Calculated properties

When Ag2ZnSnSe3S (Cm, monoclinic) is calculated with PBEsol, the unit cell volume (Z = 2) is 395.4 Å³ and the volume per atom is 24.71 Å³.

When Ba3Sr9Bi4Br12 (Pmmm) is calculated with r2SCAN, the cell volume V (28 atoms) is 1138 Å³.

We ran r2SCAN+rVV10 on BaSrGaSbO6 (F-43m, cubic) and found that its cell volume (40 atoms) is 501.6 Å³ and its volume per atom is 12.54 Å³.

We ran r2SCAN+rVV10 on P4S10 (P63mc) and found that its volume of the unit cell (28 atoms) is 777.6 Å³.

When Mn3SeO6 (R3, rhombohedral) is calculated with MACE-MPA-0 (machine-learned potential), the volume of the unit cell (hexagonal axes, 30 atoms) is 356.6 Å³.

We ran r2SCAN on LaCo5P3 (Cmcm, orthorhombic) and found that its unit cell volume is 471.2 Å³ and its number of formula units Z is 4.

When CuAuAl2Te4 (I-4, tetragonal) is calculated with HSE06+D3, the cell volume is 438.4 Å³ and the number of formula units Z is 2.

We ran SevenNet-0 (machine-learned potential) on NiPdIn4 (P4/mmm) and found that its volume of the conventional unit cell (Z = 1) is 127.1 Å³.

When CrB-type NbB is calculated with r2SCAN, the volume of the unit cell (8 atoms) is 91.34 Å³ and the volume per atom is 11.42 Å³.

When Sr3Si5 (P-62m, hexagonal) is calculated with PET-OMAD-S (machine-learned potential), the cell volume V is 195.4 Å³ and the number of atoms in the cell is 8.

We ran r2SCAN on Ca2PtN2 (I4/mmm, tetragonal) and found that its unit-cell volume (10 atoms) is 160.7 Å³.

When CrFeB8 (P2/m, monoclinic) is calculated with r2SCAN, the unit cell volume (Z = 1) is 72.40 Å³.